{"compound": "Rb₂HAsO₄·6H₂O", "space_group": "Cc, monoclinic", "method": "DFT-r2SCAN", "distance to the convex hull [meV per atom]": 0.0, "cohesive energy (E_coh) [eV atom⁻¹]": 3.68, "theoretical density [g/cc]": 2.42}
{"compound": "Cu2ZnSnTe2Se2", "space_group": "C2", "method": "r2SCAN+rVV10", "mean onsite force constant of the copper atoms [N/m]": 69, "mean onsite force constant of the zinc atoms [N/m]": 86, "mean onsite force constant of the tin atoms [N/m]": 156, "mean onsite force constant of the tellurium atoms [N/m]": 128, "mean onsite force constant of the selenium atoms [N/m]": 128}
{"compound": "Mn₂Ni₃Ge", "space_group": "R-3m, rhombohedral", "method": "DFT-r2SCAN", "K0 [GPa]": 155}
{"compound": "GeMoO₄", "space_group": "I4₁md, tetragonal", "method": "r2SCAN+U", "pressure derivative of the highest mode frequency [cm-1/GPa]": 5.3, "Grüneisen parameter γi of the highest-wavenumber mode": 1.62, "lowest Grüneisen parameter among modes from 50 cm-1 upward": -3.6, "volumetric elastic modulus [GPa]": 244}